- monoclinic Y6SbTe3Se2 (C2/m, no. 12): r2SCAN+rVV10 wavelength of the dip in R(λ) 510 nm, reflectivity at the bottom of the spectral dip 19 %
- cubic YMg3 (Pm-3m, no. 221): r²SCAN wavelength of the dip in R(λ) 460 nm, reflectivity at the bottom of the spectral dip 42 %
- tetragonal Sr3SbSe4 (I4/mmm, no. 139): r2SCAN+rVV10 wavelength of the dip in R(λ) 540 nm, reflectivity at the bottom of the spectral dip 10 %
- BaAgAl6 (P4/mmm): r²SCAN wavelength of the dip in R(λ) 750 nm, reflectivity at the bottom of the spectral dip 48 %
- TbSb2 (Cmce): r2SCAN+rVV10 wavelength of the dip in R(λ) 460 nm, reflectivity at the bottom of the spectral dip 41 %
- cubic Mn11Si5 (Pm-3m, no. 221): r²SCAN wavelength of the dip in R(λ) 560 nm, reflectivity at the bottom of the spectral dip 43 %
- ScPdZnAl (F-43m): r²SCAN wavelength of the dip in R(λ) 430 nm, reflectivity at the bottom of the spectral dip 31 %
- tetragonal Zr3Te (P4/mmm, no. 123): r²SCAN wavelength of the dip in R(λ) 400 nm, reflectivity at the bottom of the spectral dip 43 %